Calculated properties

Crystal	Symmetry	Method	Formation energy per atom [eV atom⁻¹]
SrLaCuTe$_3$	P2$_1$/m	r2SCAN+rVV10	-1.4